Q: What does r2SCAN give for BaAu2NbS4 [P1]?
A: The unit cell volume is 1934 Å³ and the number of formula units Z is 10.

Q: What does LDA give for As2O3 [R3m] (remark: doubtful: it relaxed to a cell whose proportions differ from the given one's by over 8%)?
A: The unit cell volume (hexagonal axes, 15 atoms) is 250.8 Å³.

Q: What does PBE give for fcc Ni?
A: The unit cell volume (4 atoms) is 43.53 Å³.

Task: estimate the r2SCAN+rVV10 result for Hf3TiO8 [I-42m].
Answer: unit cell volume 259.2 Å³ and number of atoms in the cell 24

Q: What does r2SCAN give for V2O5 [P42/mbc]?
A: The unit cell volume (Z = 8) is 822.1 Å³ and the volume per atom is 14.68 Å³.

Q: What does PBEsol give for Ga2AlN3 [P-3m1]?
A: The unit cell volume is 54.27 Å³ and the number of atoms in the cell is 6.

Q: What does rev-vdW-DF2 give for Ge2Ga2Te5 [R3m]?
A: The unit cell volume (hexagonal axes, 27 atoms) is 737.8 Å³.

Task: estimate the WC result for VMo [Pm-3m].
Answer: unit cell volume (Z = 1) 28.31 Å³

Task: estimate the r2SCAN+SOC result for Au2InBi [P-6m2].
Answer: unit cell volume 96.11 Å³ and number of formula units Z 1

Q: What does r2SCAN give for Sr2HfTiO6 [I4/m]?
A: The unit cell volume is 255.7 Å³ and the number of formula units Z is 2.

Task: estimate the PET-OMat-S (machine-learned potential) result for AuGa2 [Fm-3m].
Answer: unit cell volume (Z = 4) 238.0 Å³

Q: What does HSE06+D3(BJ) give for C8H12 [C2/c]?
A: The unit cell volume (Z = 4) is 668.8 Å³.